r2SCAN+U gives Li4Ni5O10 in P-1 a me* of 3.20 mₑ.